Computed values

* orthorhombic Au3Zn2Al (#65): r2SCAN cell volume V (12 atoms) 188.9 Å³
* CdZnSSe (P3m1): PBEsol cell volume V 188.3 Å³, number of formula units Z 2, volume per atom 23.54 Å³
* La2Pt3Pd3 (P-4m2): PET-OMAD-S (machine-learned potential) cell volume V (Z = 1) 142.0 Å³
* tetragonal Ta2RhNiCu2Al2 (#115): r2SCAN cell volume V (8 atoms) 111.4 Å³
* orthorhombic Ba4YSbO8 (#65): MACE-MPA-0 (machine-learned potential) cell volume V 496.2 Å³, number of formula units Z 2, volume per atom 17.72 Å³
* cubic Hf3InB (#221): optB88-vdW cell volume V (Z = 1) 97.29 Å³
* alpha-cristobalite GeO2 (P41212): SevenNet-l3i5+D3(BJ) (machine-learned potential) cell volume V 175.0 Å³, number of formula units Z 4
* orthorhombic Ga2Al2NP3 (#42): GFN1-xTB (tight binding) cell volume V 618.1 Å³, number of formula units Z 4, volume per atom 19.32 Å³
* MoPt3 (P63/mmc): PBEsol cell volume V 120.0 Å³, number of formula units Z 2, volume per atom 15.00 Å³
* orthorhombic CsK2Au2 (#36): PBEsol cell volume V 771.7 Å³, number of atoms in the cell 20
* rhombohedral RuPdO2 (#166): r2SCAN cell volume V (hexagonal axes, Z = 3) 137.7 Å³
* BiInTe (P3m1): r²SCAN+rVV10 cell volume V (Z = 2) 217.1 Å³
* orthorhombic Fe2Pd3Ni7 (#65): r2SCAN cell volume V (24 atoms) 288.2 Å³, volume per atom 12.01 Å³
* CaY2ScCo (P4/mmm): r2SCAN cell volume V 143.1 Å³, number of atoms in the cell 5
* rhombohedral MgHfO3 (#161): SevenNet-0 (machine-learned potential) cell volume V (hexagonal axes) 349.3 Å³, number of atoms in the cell 30
* Bi2Ti2O7 (Fd-3m): HSE06 cell volume V (88 atoms) 1089 Å³, volume per atom 12.37 Å³